Calculated properties

Calculations on a (001)-oriented orthorhombic MgNiSc surface (Cmcm, No. 63) (3.8 Å film) with PBEsol yield a density of states within about 0.2 eV of the Fermi energy of 0.885 states/eV per atom.
Calculations on hexagonal Pd6TaZn (P-6m2, No. 187) with PBEsol yield a density of states within about 0.2 eV of the Fermi energy of 0.276 states/eV per atom.
Calculations on Ta2CrCo (P4/mmm) with vdW-DF yield a density of states within about 0.2 eV of the Fermi energy of 0.872 states/eV per atom and an average Fermi velocity of 2.901 10⁵ m/s.
With r2SCAN, we obtain for SrCaNiGa (R3m) a density of states within about 0.2 eV of the Fermi energy of 0.833 states/eV per atom, an average Fermi velocity of 3.913 10⁵ m/s, a direction-averaged ωp of 4.239 eV, a ħω_p,ab of 4.591 eV, an unscreened plasma frequency along c of 3.428 eV and a ρ0λ averaged over transport directions of 13.99 10⁻¹⁶ Ω m².
With LDA, we obtain for tetragonal Al3NbPt2 (P4/mmm, No. 123) a density of states within about 0.2 eV of the Fermi energy of 0.425 states/eV per atom.
With PBEsol, we obtain for a (001)-oriented tetragonal RhSn4 surface (I41/acd, No. 142) (17.4 Å film) (remark: doubtful) a density of states within about 0.2 eV of the Fermi energy of 0.337 states/eV per atom.
Calculations on a (110)-oriented orthorhombic InPd2RhSn2Y3 surface (Amm2, No. 38) (7.1 Å film) with HSE06 yield a density of states within about 0.2 eV of the Fermi energy of 0.317 states/eV per atom.
With SG4, we obtain for tetragonal In3Pd2Pt (P4/mmm, No. 123) a density of states within about 0.2 eV of the Fermi energy of 0.362 states/eV per atom.